Simulation summary

## silicon dioxide (SiO2) [Cmc21]
r2SCAN results
hole eff. mass (c direction): 5.4 mₑ
effective mass of holes in the a direction: 7.7 mₑ
m_h* along b: 17 mₑ

## zirconium tungstate (ZrW2O8) [P-3m1]
r2SCAN+rVV10 results
in-plane (ab) hole effective mass: 3.4 mₑ
hole eff. mass (c direction): 5.1 mₑ

## Rb2(O2)Br2 [P-3m1]
r2SCAN+rVV10 results
in-plane (ab) hole effective mass: 7.4 mₑ
hole eff. mass (c direction): 1.4 mₑ

## Pm5Re2O12 [C2/m]
r2SCAN results
m_h at 6° to [100]: 2.4 mₑ
m_h* along b: 7.8 mₑ
hole effective mass at 6 degrees from the direction perpendicular to the ab plane: 17 mₑ

## NbH10C4OS2Cl3 [P1]
r2SCAN+rVV10 results
m*_h (16° off [110]): 3.9 mₑ
m*_h (17° off [1−10]): 14 mₑ
hole effective mass at 11 degrees from the direction perpendicular to the ab plane: 48 mₑ

## C11H9CdN7O4 [P-1]
r2SCAN+rVV10 results
hole effective mass m_h* at 18° from [001]: 6.2 mₑ
m_h at 8° to [100]: 26 mₑ
hole effective mass m_h* at 18° from the b* axis: 34 mₑ

## CsTlRuCl6 [P312]
r2SCAN+rVV10 results
in-plane (ab) hole effective mass: 7.5 mₑ
hole eff. mass (c direction): 35 mₑ

## BiTeAt [P3m1]
r2SCAN+rVV10 results
in-plane (ab) hole effective mass: 0.57 mₑ
hole eff. mass (c direction): 0.80 mₑ

## C14H16N2O2S [P-1]
r2SCAN+rVV10 results
m_h at 8° to [100]: 7.3 mₑ
hole effective mass m_h* at 11° from the b* axis: 20 mₑ
hole effective mass m_h* at 10° from [001]: 34 mₑ

## Na2Li6PtO6 [R-3]
r2SCAN results
in-plane (ab) hole effective mass: 4.0 mₑ
hole eff. mass (c direction): 2.8 mₑ

## C11H15N5OS2 [P-1]
r2SCAN+rVV10 results
m_h at 17° to [100]: 31 mₑ

## CsAg2MoBr8 [P-1]
r2SCAN+U+rVV10 results
m_h at 9° to [100]: 1.5 mₑ
hole effective mass at 15° from the b axis: 3.0 mₑ
hole effective mass at 11 degrees from the direction perpendicular to the ab plane: 15 mₑ

## strontium chromite (SrCrO3) [P21/m]
r2SCAN+U results
m_h* along b: 2.5 mₑ
hole effective mass along [101]: 2.5 mₑ

## SrNiCo2F8 [P2/m]
r2SCAN+U results
hole effective mass at 4 degrees from the direction perpendicular to the ab plane: 17 mₑ

## Cs2CrCl2F4 [I4/mmm]
r2SCAN+U+rVV10 results
in-plane (ab) hole effective mass: 2.9 mₑ
hole eff. mass (c direction): 4.1 mₑ

## C12H6O4S2 [P21/c]
r2SCAN+rVV10 results
m_h* along b: 10 mₑ
m_h at 4° to [100]: 17 mₑ
hole effective mass at 4 degrees from the direction perpendicular to the ab plane: 34 mₑ

## KAuTe2 [P4/mbm]
r2SCAN+rVV10 results
in-plane (ab) hole effective mass: 0.74 mₑ

## C7H6FNO [P21/c]
r2SCAN+rVV10 results
m_h at 6° to [100]: 3.1 mₑ
m_h* along b: 17 mₑ
hole effective mass at 6 degrees from the direction perpendicular to the ab plane: 41 mₑ

## RbLi2ScBr6 [R-3]
r2SCAN+rVV10 results
in-plane (ab) hole effective mass: 1.8 mₑ